r²SCAN + SOC gives mobile electrons in monoclinic AlF6InSn (space group Cm) a largest ratio of power factor to scattering time at 300 K of 9.2 ×10¹⁰ W/(m K² s), a largest ratio of power factor to scattering time at 600 K of 28 ×10¹⁰ W/(m K² s) and a largest ratio of power factor to scattering time at 900 K of 44 ×10¹⁰ W/(m K² s).

DFT-r2SCAN predicts that MgAuGa2 (space group Cmcm) has a bulk modulus of 86 GPa.

DFT-r2SCAN gives tetragonal F2Na2O8SiU2 (space group I4_1/amd) an elastic stiffness constant C11 of 152 GPa, an elastic stiffness constant C12 of 22.0 GPa, an elastic stiffness constant C13 of 49.4 GPa, an elastic stiffness constant C33 of 158 GPa, an elastic stiffness constant C44 of 28.2 GPa and an elastic stiffness constant C66 of 7.5 GPa.

DFT-r2SCAN gives Y2HfCo (space group Pnma) an electric field gradient Vzz at Co of -8.39 ×10²¹ V/m², a (Vxx − Vyy)/Vzz at the Co site of 0.58, a Co quadrupolar coupling magnitude of 85.2 MHz and a highest Co NQR frequency of 17.6 MHz.

TASK gives orthorhombic F4InLi (space group Cmmm) a directionally averaged hole effective mass (harmonic mean) of 1.813 m0.

DFT-r2SCAN predicts that tetragonal Ga3Mn4V (space group P4/mmm) has a bulk modulus of 94 GPa.

PET-OMat-S (machine-learned potential) gives hexagonal NiRu9 (space group P-6m2) (ε_biax = -1.2% in the (0001) plane) an average volume per atom of 13.3 Å³ per atom.

SCAN+rVV10 gives rhombohedral F6FrRu (space group R-3) (remark: doubtful) a ΔEf of -2.40 eV atom⁻¹.

DFT-r2SCAN predicts that largely disordered Al3Ru on top of amorphous HfO2, with 2 interfacial O atoms per nm² (remark: a learned potential made the glass) has a vacuum work function of the separated metal slab of 4.492 eV and a work of separation W_sep without relaxation of 3.238 J/m^2.

DFT-r2SCAN predicts that orthorhombic B11Ba4FO20 (space group Cmc2_1) has a number of electrons in occupied 2p states per F atom of 5.8 and a mean energy of the filled fluorine 2p states measured from the valence band edge of -2.59 eV.

DFT-r2SCAN gives Ni2Si (space group Pmmn) a Tc (μ* = 0.10) of 0.00 K and a Tc (μ* = 0.16) of 0.00 K.

DFT-r2SCAN predicts that the (001) surface of Ag4MnSb2S6 (space group P21/c) (ending in S over Sb) has a change in distance of the outermost S atoms from the slab midplane on relaxation of -0.15 Å.